DFT results

Q: What does DFT (PBEsol) give for Ga$_{3}$Al$_{2}$As$_{3}$Bi$_{2}$ (space group R3m)?
A: The cell volume (hexagonal axes) is 788.3 Å³ and the number of formula units Z is 3.

Task: estimate the SCAN result for Cu (space group Fm$\bar{3}$m).
Answer: cell volume 45.57 Å³ and number of atoms in the cell 4

Task: estimate the DFT (PBEsol) result for γ-CuI.
Answer: cell volume (Z = 4) 209.9 Å³

Q: What does optB88-vdW give for WSTe (space group R3m)?
A: The cell volume (hexagonal axes, Z = 3) is 198.6 Å³ and the volume per atom is 22.07 Å³.